First-principles data

Crystal; Symmetry; Case; Theory; Remark; Result
double perovskite Ca₃TeO₆; -; electrons; r2SCAN + SOC; -; "peak τ-scaled power factor σS²/τ at 300 K under the constraint abs(S) ≥ 100 μV K⁻¹ 4.2 ×10¹⁰ W/(m K² s); peak τ-scaled power factor σS²/τ at 600 K under the constraint abs(S) ≥ 100 μV K⁻¹ 18 ×10¹⁰ W/(m K² s)"
ErNbO4; C2/c; electrons; HSE; -; "peak thermoelectric power factor per relaxation time at 300 K 18 ×10¹⁰ W/(m K² s); peak thermoelectric power factor per relaxation time at 600 K 38 ×10¹⁰ W/(m K² s); peak thermoelectric power factor per relaxation time at 900 K 44 ×10¹⁰ W/(m K² s)"
Ba3ZrTi2O9; P-3m1; holes; r2SCAN + SOC; -; "peak thermoelectric power factor per relaxation time at 300 K 35 ×10¹⁰ W/(m K² s); peak thermoelectric power factor per relaxation time at 600 K 59 ×10¹⁰ W/(m K² s); peak thermoelectric power factor per relaxation time at 900 K 72 ×10¹⁰ W/(m K² s)"
AlZnSbTe; #160; electrons; HSE06 + SOC; -; peak τ-scaled power factor σS²/τ at 300 K under the constraint abs(S) ≥ 100 μV K⁻¹ 19 ×10¹⁰ W/(m K² s)
YLaO₃; #11; electrons; HSE06 + SOC; -; "peak thermoelectric power factor per relaxation time at 300 K 3.3 ×10¹⁰ W/(m K² s); peak thermoelectric power factor per relaxation time at 600 K 8.8 ×10¹⁰ W/(m K² s); peak thermoelectric power factor per relaxation time at 900 K 15 ×10¹⁰ W/(m K² s)"
CdMgSeS; #156; holes; HSE06 + SOC; -; peak τ-scaled power factor σS²/τ at 600 K under the constraint abs(S) ≥ 100 μV K⁻¹ 14 ×10¹⁰ W/(m K² s)
KLiTe; P4/nmm; holes; r2SCAN + SOC; -; "peak thermoelectric power factor per relaxation time at 300 K 6.1 ×10¹⁰ W/(m K² s); peak thermoelectric power factor per relaxation time at 600 K 13 ×10¹⁰ W/(m K² s); peak thermoelectric power factor per relaxation time at 900 K 25 ×10¹⁰ W/(m K² s)"
C₄H₈Cl₂GeO₂; #15; electrons; HSE06 + SOC; -; "peak thermoelectric power factor per relaxation time at 300 K 13 ×10¹⁰ W/(m K² s); peak thermoelectric power factor per relaxation time at 600 K 29 ×10¹⁰ W/(m K² s); peak thermoelectric power factor per relaxation time at 900 K 41 ×10¹⁰ W/(m K² s)"
Ba3MgSb2O9; P63/mmc; holes; r2SCAN + SOC; -; "peak thermoelectric power factor per relaxation time at 300 K 11 ×10¹⁰ W/(m K² s); peak thermoelectric power factor per relaxation time at 600 K 21 ×10¹⁰ W/(m K² s); peak thermoelectric power factor per relaxation time at 900 K 27 ×10¹⁰ W/(m K² s)"
CuAu-type InCuS₂; -; holes; r2SCAN + SOC; The undoped crystal's own electrons and holes change the coefficient by 10 μV/K or more up to 10¹⁹ per cm³ at 600 K and up to 10²⁰ at 900 K, and the second set's often at heavier doping and lower temperature too. Those values, of which some even have their sign reversed, hang on the gap, and on giving electrons and holes the same relaxation time. r2SCAN usually makes a gap too narrow. HSE06 gives these bands a gap of 1.12 eV; "peak thermoelectric power factor per relaxation time at 300 K 16 ×10¹⁰ W/(m K² s); peak thermoelectric power factor per relaxation time at 600 K 44 ×10¹⁰ W/(m K² s); peak thermoelectric power factor per relaxation time at 900 K 72 ×10¹⁰ W/(m K² s)"
Cs₂Mg(H₂P₂O₇)₂·2H₂O; #2; electrons; HSE06 + SOC; -; "peak thermoelectric power factor per relaxation time at 300 K 2.9 ×10¹⁰ W/(m K² s); peak thermoelectric power factor per relaxation time at 600 K 8.1 ×10¹⁰ W/(m K² s); peak thermoelectric power factor per relaxation time at 900 K 15 ×10¹⁰ W/(m K² s)"
Pt₂GeO₆; #12; holes; HSE06 + SOC; -; "peak thermoelectric power factor per relaxation time at 300 K 16 ×10¹⁰ W/(m K² s); peak thermoelectric power factor per relaxation time at 600 K 28 ×10¹⁰ W/(m K² s); peak thermoelectric power factor per relaxation time at 900 K 32 ×10¹⁰ W/(m K² s)"